We ran r²SCAN on Gd4Pd3PtBi4 (No. 215) (remark: another spin order may be lower) and found that its net magnetic moment is 28.02 μB/formula unit.

We ran r²SCAN on VH2 (vanadium dihydride) (No. 139) and found that its total spin moment is 0.00 μB per formula unit.

We ran r²SCAN on RbFe2As2 (No. 139) (remark: other calculations of this phase find no net moment) and found that its magnetic moment per formula unit is 3.13 μB.

When LiZnGe (No. 129) is calculated with r2SCAN+rVV10, the magnetic moment is 0.00 μB/formula unit.

When AgIn31P31I (No. 160) is calculated with r2SCAN+rVV10, the total spin moment is 0.00 μB per formula unit.

We ran PBE on YNi4B (P6/mmm) and found that its magnetic moment is 0.00 μB/formula unit.

We ran r²SCAN on CuPtF6 (P-1) and found that its magnetic moment is 1.00 μB/formula unit.

When Sr2SnO4 (distrontium stannate) (No. 64) is calculated with r²SCAN, the magnetic moment is 0.00 μB per formula unit.